DFT results

CoMnCTe [Pmn21, no. 31] by DFT (PBEsol) -> cell volume V 108.7 Å³, number of formula units Z 2